First-principles data

compound; symmetry; theory; remark; result
orthorhombic CdMg3O4; Pmmm; r2SCAN; -; unit-cell volume (8 atoms) 83.20 Å³
BeCdSn2As4; I-4; HSE06; -; cell volume (Z = 2) 401.0 Å³
orthorhombic GaCo3La3; Cmcm; r2SCAN; -; "unit cell volume 612.4 Å³; number of atoms in the cell 28; volume per atom 21.87 Å³"
orthorhombic V2NbTa2; Amm2; HSE12; doubtful: it relaxed to a cell whose proportions differ from the given one's by over 8%; "unit cell volume 323.0 Å³; number of formula units Z 4"